Simulation summary

At the DFT-r2SCAN level, Fe2Mn2Sm2Ba2O11 (space group P-42m) shows a unit-cell volume of 240.7 Å³, a number of formula units Z of 1 and a volume per atom of 12.67 Å³.
At the PBE+D3(BJ) level, MoTiSe2Te2 (space group Pm) shows a unit-cell volume (12 atoms) of 269.2 Å³ and a volume per atom of 22.43 Å³.
At the DFT-PBE level, TiZn2 (space group P63/mmc) shows a unit-cell volume of 182.5 Å³ and a number of formula units Z of 4.
According to r²SCAN+rVV10, SnCeBr6 (space group C2/m) has a unit-cell volume of 556.6 Å³ and a number of formula units Z of 2.
According to DFT-r2SCAN, In2TlMn3Ti6 (space group Cmmm) has a unit-cell volume of 384.7 Å³ and a number of formula units Z of 2.
At the PET-OMat-S (machine-learned potential) level, Ag6SiWO8 (space group R3) shows a unit-cell volume (hexagonal axes) of 766.1 Å³ and a number of atoms in the cell of 48.
According to SCC-DFTB (tight binding), silver (space group R-3m) has a unit-cell volume (hexagonal axes, 9 atoms) of 173.6 Å³ and a volume per atom of 19.28 Å³.
According to PBE+D3(BJ), Sb8Te4SeS7 (space group Pm) has a unit-cell volume of 530.1 Å³ and a number of formula units Z of 1.
At the PET-OMat-S (machine-learned potential) level, RhIrPb2N2 (space group Pmmm) shows a unit-cell volume (Z = 1) of 114.2 Å³.
At the DFT-PBEsol level, TaVC2 (space group R-3m) shows a unit-cell volume (hexagonal axes) of 118.7 Å³, a number of formula units Z of 3 and a volume per atom of 9.895 Å³.
At the PET-MAD-S 1.6 (machine-learned potential) level, Zn3Cu2 (space group R-3m) shows a unit-cell volume (hexagonal axes, Z = 3) of 190.6 Å³.
At the DFT (LDA) level, AgTl2GaF6 (space group P-3m1) shows a unit-cell volume (Z = 1) of 167.6 Å³ and a volume per atom of 16.76 Å³.